DFT results

1. Y3In4 (Immm): r2SCAN meta-GGA unit-cell volume (Z = 2) 371.0 Å³, volume per atom 26.50 Å³
2. La$_2$C$_2$Bi (#15): r2SCAN meta-GGA cell volume 500.2 Å³, number of atoms in the cell 20
3. InGaN$_2$ (#160): optB88-vdW unit cell volume (hexagonal axes) 339.4 Å³, number of formula units Z 6
4. CsTlCl3 (Fm-3m): rSCAN volume of the unit cell 1387 Å³, number of atoms in the cell 40, volume per atom 34.69 Å³
5. BaThP$_2$ (#166): r2SCAN meta-GGA unit cell volume (hexagonal axes, Z = 3) 360.5 Å³
6. NbTiO$_4$ (#65): r2SCAN meta-GGA volume of the unit cell (12 atoms) 133.3 Å³, volume per atom 11.11 Å³
7. SbVO4 (Pbcn): GGA-PBEsol cell volume V 310.3 Å³, number of atoms in the cell 24
8. CdHgS2 (R3m): HISS volume of the unit cell (hexagonal axes) 605.5 Å³, number of formula units Z 6, volume per atom 25.23 Å³
9. Tl$_2$Hg$_3$Te$_4$ (#15): GGA-PBEsol cell volume (36 atoms) 1121 Å³
10. AlB$_2$P$_3$ (#36): GGA-PBE unit cell volume (Z = 4) 345.0 Å³
11. willemite-II silicon nitride: revPBE+D3(BJ) volume of the unit cell (Z = 4) 266.6 Å³
12. OsSbSe (#14): r2SCAN+rVV10 unit cell volume 239.4 Å³, number of atoms in the cell 12